Simulation summary

AgCd in R-3m
functional: GGA-PBE
conventional cell volume (hexagonal axes, Z = 3): 116.7 Å³
volume per atom: 19.44 Å³